{"compound": "zincblende CdS", "space_group": "F-43m, cubic", "system": "iron at an interstitial site", "method": "r2SCAN with HSE06 band edges", "remark": "further charges may be stable", "emission bandwidth at room temperature for hole capture by a center of charge +1 [eV]": 0.51}
{"compound": "RbCu₂TaTe₄", "space_group": "Ama2, orthorhombic", "method": "r2SCAN+rVV10", "average volume per atom [Å³ per atom]": 31}
{"compound": "CeRuH₆", "space_group": "R-3m, rhombohedral", "method": "DFT-r2SCAN", "n-type DOS effective mass [m0]": 19, "conduction band effective density of states Nc at room temperature [cm^-3]": 2.1e+21, "ΔE to next CB [eV]": 0.07, "effective hole mass [m0]": 3.4, "density of states effective mass of holes [m0]": 16, "300 K effective density of valence-band states NV [cm^-3]": 1.6e+21}
{"compound": "La2MgRh4Bi3", "space_group": "P-4m2", "method": "DFT-r2SCAN", "Bi 6s PDOS per atom integrated over occupied states": 1.6, "occupied Bi 6s band center relative to the Fermi level [eV]": -11.70, "Bi 6p PDOS per atom integrated over occupied states": 3.4, "occupied Bi 6p band center relative to the Fermi level [eV]": -3.65}
{"compound": "Ge₂TeSe", "space_group": "R3m, rhombohedral", "system": "(01-15) facet", "method": "DFT-r2SCAN", "surface energy γ [J m-2]": 0.2}
{"compound": "LiAs", "space_group": "P2₁/c, monoclinic", "method": "DFT-r2SCAN", "me*[010] [m0]": 0.41, "electron effective mass in a direction tilted 15 degrees from the perpendicular to the ab plane [m0]": 0.49, "electron effective mass in a direction tilted 15 degrees from the a axis [m0]": 1.4}
{"compound": "C₄H₁₄Cl₄CuN₂", "space_group": "P2₁/c, monoclinic", "method": "r2SCAN+rVV10", "magnetization [T]": 0.047}
{"compound": "TlBiSn₆Te₈", "space_group": "Fm-3m, cubic", "method": "r2SCAN+rVV10", "formation energy ΔEcp relative to the most competing phases [meV per atom]": 9}